| crystal | space group | functional | remark | result |
|---|---|---|---|---|
| Ta2Al3Co3 | #21 | EAM (force field) | doubtful: it relaxed to a cell whose proportions differ from the given one's by over 8% | cell volume V 232.0 Å³; number of formula units Z 2; volume per atom 14.50 Å³ |
| CaSnO3 | #140 | DFT-PBEsol | - | volume of the unit cell (20 atoms) 250.8 Å³; volume per atom 12.54 Å³ |
| Sc3CO2 | Immm | DFT (r2SCAN) | - | cell volume (Z = 2) 138.7 Å³; volume per atom 11.56 Å³ |
| ordered Ge0.5Si2.5N4 | #6 | DFT-PBEsol | - | conventional cell volume (14 atoms) 150.8 Å³ |
| PdZn2 | #123 | PET-MAD-S 1.6 (machine-learned potential) | - | conventional cell volume 51.42 Å³; number of atoms in the cell 3; volume per atom 17.14 Å³ |
| Y2C electride | R-3m | DFT (r2SCAN) | - | unit-cell volume (hexagonal axes) 208.4 Å³; number of formula units Z 3 |
| Y2Mn3Fe | #166 | DFT (r2SCAN) | - | volume of the unit cell (hexagonal axes) 348.5 Å³; number of formula units Z 3 |
| FeCoNi3 | #63 | PET-OMat-S (machine-learned potential) | - | volume of the unit cell (20 atoms) 219.3 Å³; volume per atom 10.96 Å³ |